* rocksalt HfN: GGA-PBEsol cell volume (8 atoms) 91.00 Å³
* bcc Ni: AM05 cell volume 20.78 Å³, number of atoms in the cell 2, volume per atom 10.39 Å³
* Ti2SSe2Te (space group Pm): rev-vdW-DF2 cell volume 272.8 Å³, number of formula units Z 2
* AgBiP2Se6 (space group R-3): SCAN cell volume (hexagonal axes, Z = 6) 1598 Å³
* intermetallic CaMg2Al2 (space group Cm): PET-OMat-S (machine-learned potential) cell volume (20 atoms) 489.6 Å³
* palladium fluoride (PdF2) (space group P-31m): r²SCAN cell volume 122.6 Å³, number of formula units Z 3
* PtSn3S8 (space group R-3m): BLYP cell volume (hexagonal axes, Z = 3) 939.9 Å³
* VMo2S5Se (space group P3m1): rVV10 cell volume (Z = 1) 167.8 Å³
* W3MoSe6Te2 (space group Pm): PBE+D3(BJ) cell volume 252.5 Å³, number of formula units Z 1
* Be3CdSeTe3 (space group R3m): r2SCAN+rVV10 cell volume (hexagonal axes) 570.2 Å³, number of formula units Z 3
* KGaGeSe2S2 (space group C2): PET-OMAD-S+D3(BJ) (machine-learned potential) cell volume 353.8 Å³, number of atoms in the cell 14
* MoGeO4 (space group Pmmm): GGA-PBEsol (remark: doubtful) cell volume 124.1 Å³, number of atoms in the cell 12, volume per atom 10.34 Å³
* potassium sodium yttrium fluoride (KNaYF5) (space group C2/c): r²SCAN cell volume (32 atoms) 588.8 Å³, volume per atom 18.40 Å³
* intermetallic Ni2Pd2Au (space group P4/mmm): r²SCAN cell volume 137.6 Å³, number of atoms in the cell 10
* Sn4S2SeTe (space group I-4m2): MACE-MPA-0 (machine-learned potential) cell volume 444.6 Å³, number of formula units Z 2, volume per atom 27.79 Å³
* chromium germanide (CrGe4) (space group I4/mmm): r²SCAN cell volume 179.4 Å³, number of formula units Z 2, volume per atom 17.94 Å³
* Rb2CaMgBi2 (space group P-4m2): GGA-PBEsol cell volume (Z = 1) 228.5 Å³
* barium lanthanum rhodium oxide (Ba3LaRhO6) (space group R-3c): r²SCAN cell volume (hexagonal axes) 1107 Å³, number of formula units Z 6
* Ti2Nb4Cd4Al2C3 (space group P-3m1): r2SCAN+rVV10 cell volume (Z = 1) 236.0 Å³
* rubidium sodium hafnium telluride (Rb2Na2HfTe4) (space group C222): GGA-PBEsol cell volume 738.6 Å³, number of formula units Z 2, volume per atom 41.03 Å³
* yttrium nickel palladium silicide (Y4Ni3PdSi2) (space group Cm): r²SCAN cell volume 367.2 Å³, number of atoms in the cell 20
* YLuBi2O8 (space group C2): r²SCAN cell volume (Z = 2) 310.8 Å³
* cubic Sr2Si (space group Fm-3m): r²SCAN cell volume (Z = 4) 444.3 Å³
* Sc3Se2S2 (space group C2/m): HSE cell volume (Z = 2) 295.8 Å³
* Pb3SeTe2 (space group C2/m): PET-OMat-S (machine-learned potential) cell volume (Z = 4) 805.2 Å³
* intermetallic Pd5Ag4 (space group I4/mmm): EAM (force field) cell volume (Z = 2) 281.1 Å³
* La2ThO4Te (space group P4/nmm): r²SCAN cell volume 309.6 Å³, number of formula units Z 2, volume per atom 19.35 Å³
* Ti4Ni4GeSi3 (space group Pm): GGA-PBEsol cell volume 155.6 Å³, number of atoms in the cell 12
* SrLaI5 (space group C2/c): PET-OMat-S (machine-learned potential) cell volume (Z = 4) 1123 Å³, volume per atom 40.09 Å³
* RhAsTe (space group P213): r2SCAN+D3(BJ)-ATM cell volume 236.2 Å³, number of atoms in the cell 12, volume per atom 19.68 Å³
* intermetallic Ni2Cu2AuZn2 (space group C2/m): r²SCAN cell volume 175.3 Å³, number of formula units Z 2
* Sr2B2O5 (space group P-1): r²SCAN cell volume (Z = 2) 252.5 Å³, volume per atom 14.03 Å³